Computed values

crystal	space group	functional	remark	result
ordered Mg₂Sn₀.₅Ge₀.₅	R-3m	HSE06 + SOC	-	Seebeck coefficient S of the undoped material at 300 K -51 μV/K; Seebeck coefficient S of the undoped material at 600 K -71 μV/K; Seebeck coefficient S of the undoped material at 900 K -83 μV/K
BaSrPdO₃	C2/m	r2SCAN + SOC	The undoped crystal's own electrons and holes change the coefficient by 10 μV/K or more up to 10¹⁹ per cm³ at 600 K and up to 10²⁰ at 900 K, and the second set's often at heavier doping and lower temperature too. Those values, of which some even have their sign reversed, hang on the gap, and on giving electrons and holes the same relaxation time. r2SCAN usually makes a gap too narrow. HSE06 gives these bands a gap of 2.01 eV	thermoelectric power of the undoped crystal along its least conducting principal axis at 300 K -939 μV/K; thermoelectric power of the undoped crystal along its least conducting principal axis at 600 K -479 μV/K; thermoelectric power of the undoped crystal along its least conducting principal axis at 900 K -274 μV/K
Ba₃Al₂P₄	Pnma	r2SCAN + SOC	-	Seebeck coefficient S of the undoped material at 900 K -209 μV/K
Ag6CrSiO8	I41/amd	HSE06 + SOC	-	Seebeck coefficient S of the undoped material at 600 K -286 μV/K; Seebeck coefficient S of the undoped material at 900 K -239 μV/K
Sr₆Se₅	C2/m	HSE06 + SOC	-	Seebeck coefficient S of the undoped material at 600 K -497 μV/K; Seebeck coefficient S of the undoped material at 900 K -364 μV/K
YAgMgTe₃	P2₁/m	HSE06 + SOC	-	Seebeck coefficient S of the undoped material at 600 K -305 μV/K; Seebeck coefficient S of the undoped material at 900 K -274 μV/K
Zn₂Sn₂Sb₃P	C2	HSE06 + SOC	-	undoped thermopower at 300 K with ∇T along the direction of best electrical conduction 25 μV/K; undoped thermopower at 600 K with ∇T along the direction of best electrical conduction -40 μV/K; undoped thermopower at 900 K with ∇T along the direction of best electrical conduction -52 μV/K; Seebeck coefficient α without doping (second most conductive axis, T = 300 K) -357 μV/K; Seebeck coefficient α without doping (second most conductive axis, T = 600 K) -211 μV/K; Seebeck coefficient α without doping (second most conductive axis, T = 900 K) -153 μV/K
strontium disilicide	P4₃32	HSE06 + SOC	-	Seebeck coefficient S of the undoped material at 300 K 110 μV/K; Seebeck coefficient S of the undoped material at 600 K 93 μV/K; Seebeck coefficient S of the undoped material at 900 K 85 μV/K
BeZnSn₂As₄	I-42m	r2SCAN + SOC	The undoped crystal's own electrons and holes change the coefficient by 10 μV/K or more up to 10¹⁸ per cm³ at 600 K and up to 10¹⁹ at 900 K, and the second set's often at heavier doping and lower temperature too. Those values, of which some even have their sign reversed, hang on the gap, and on giving electrons and holes the same relaxation time. r2SCAN usually makes a gap too narrow. HSE06 gives these bands a gap of 0.73 eV	intrinsic Seebeck coefficient along the a axis at 300 K -196 μV/K; intrinsic Seebeck coefficient along the a axis at 600 K -196 μV/K; intrinsic Seebeck coefficient along the a axis at 900 K -161 μV/K; intrinsic c-axis thermopower at 300 K -375 μV/K; intrinsic c-axis thermopower at 600 K -219 μV/K; intrinsic c-axis thermopower at 900 K -150 μV/K
YB₂C₂	P4/mbm	HSE06 + SOC	-	intrinsic Seebeck coefficient along the a axis at 300 K -1 μV/K; intrinsic Seebeck coefficient along the a axis at 600 K -3 μV/K; intrinsic Seebeck coefficient along the a axis at 900 K -5 μV/K; intrinsic c-axis thermopower at 300 K -10 μV/K; intrinsic c-axis thermopower at 600 K -20 μV/K; intrinsic c-axis thermopower at 900 K -27 μV/K
CaGaSn	P6₃/mmc	r2SCAN + SOC	The undoped crystal's own electrons and holes change the coefficient by 10 μV/K or more up to 10²⁰ per cm³ at 300 K, up to 10²⁰ at 600 K and up to 10²¹ at 900 K, and the second set's often at heavier doping and lower temperature too. Those values, of which some even have their sign reversed, hang on the overlap, and on giving electrons and holes the same relaxation time. r2SCAN can close a real gap. HSE06 gives these bands no gap	Seebeck coefficient S of the undoped material at 300 K -12 μV/K; Seebeck coefficient S of the undoped material at 600 K -26 μV/K; Seebeck coefficient S of the undoped material at 900 K -36 μV/K
InGa₂As₃	Cc	r2SCAN + SOC	The undoped crystal's own electrons and holes change the coefficient by 10 μV/K or more up to 10¹⁸ per cm³ at 900 K, and the second set's often at heavier doping and lower temperature too. Those values hang on the gap, and on giving electrons and holes the same relaxation time. r2SCAN usually makes a gap too narrow. HSE06 gives these bands a gap of 0.91 eV	Seebeck coefficient S of the undoped material at 300 K -766 μV/K; Seebeck coefficient S of the undoped material at 600 K -364 μV/K; Seebeck coefficient S of the undoped material at 900 K -234 μV/K